At the PET-OMat-S (machine-learned potential) level, rhombohedral ZnGa2Se2 (R-3m, no. 166) shows a unit cell volume (hexagonal axes, 15 atoms) of 429.6 Å³ and a volume per atom of 28.64 Å³. According to PBE+D3(BJ)+SOC, Se (P3121) has a unit cell volume of 74.97 Å³, a number of atoms in the cell of 3 and a volume per atom of 24.99 Å³. According to HSE06, TbCrO4 (I41/amd) has a unit cell volume (Z = 4) of 318.2 Å³. At the r2SCAN+rVV10 level, orthorhombic SrCoN (Cmcm, no. 63) shows a unit cell volume (Z = 12) of 630.4 Å³. According to r2SCAN+rVV10, rhombohedral Cs2Rb2BeP2 (R-3m, no. 166) has a unit cell volume (hexagonal axes, 21 atoms) of 786.7 Å³. At the HSEsol level, orthorhombic CsCu2Br3 (Cmcm, no. 63) shows a unit cell volume of 687.1 Å³ and a number of atoms in the cell of 24. According to LDA, HfIr3 (Pm-3m) has a unit cell volume of 59.28 Å³ and a number of atoms in the cell of 4. According to HSE06, VPt3Zn2 (P4/mmm) has a unit cell volume of 84.87 Å³ and a number of atoms in the cell of 6. According to PBEsol, orthorhombic Ag2CuSn (Pmmm, no. 47) has a unit cell volume of 67.28 Å³ and a number of atoms in the cell of 4. According to PBE, WC-type VN (P-6m2, no. 187) has a unit cell volume (Z = 1) of 17.22 Å³. At the optB88-vdW level, SnGeIn2Te5 (R3m) shows a unit cell volume (hexagonal axes) of 878.9 Å³ and a number of formula units Z of 3. At the r²SCAN level, monoclinic SrTiNb2N5 (Pm, no. 6) shows a unit cell volume (Z = 4) of 484.2 Å³ and a volume per atom of 13.45 Å³. At the PBEsol level, tetragonal ordered SrZr0.5Ti0.5O3 (P4/mmm, no. 123) shows a unit cell volume (10 atoms) of 130.0 Å³. At the PBEsol level, hexagonal YV6Sn6 (P6/mmm, no. 191) shows a unit cell volume (Z = 1) of 233.7 Å³. At the PET-OMAD-S (machine-learned potential) level, tetragonal TiPt6Pd (P4/mmm, no. 123) shows a unit cell volume of 118.3 Å³ and a number of atoms in the cell of 8. According to PET-MAD-S 1.6 (machine-learned potential), WMo2N3 (P-3m1) has a unit cell volume of 119.9 Å³ and a number of formula units Z of 2. At the r²SCAN level, tetragonal NaI3O8 (P-4, no. 81) shows a unit cell volume (24 atoms) of 383.0 Å³. At the LDA level, ZrSSe (P3m1) shows a unit cell volume (3 atoms) of 67.10 Å³. At the r2SCAN+D4 level, hexagonal Hg3AsS4Cl (P6_3mc, no. 186) shows a unit cell volume of 439.6 Å³ and a number of atoms in the cell of 18. According to r²SCAN, trigonal Hf2TiGeC4 (P3m1, no. 156) has a unit cell volume (8 atoms) of 114.1 Å³ and a volume per atom of 14.27 Å³. At the r²SCAN level, orthorhombic Sc3Ti (Imm2, no. 44) shows a unit cell volume of 184.5 Å³ and a number of atoms in the cell of 8. According to EAM (force field), rhombohedral Ti2CoAl (R3m, no. 160) (remark: doubtful: it relaxed to a cell whose proportions differ from the given one's by over 8%) has a unit cell volume (hexagonal axes) of 190.7 Å³ and a number of atoms in the cell of 12. According to r²SCAN, monoclinic SrMg2Ti2O7 (Cm, no. 8) has a unit cell volume of 543.5 Å³, a number of atoms in the cell of 48 and a volume per atom of 11.32 Å³. At the rSCAN level, hexagonal CaAuSb (P6_3mc, no. 186) shows a unit cell volume (6 atoms) of 151.4 Å³.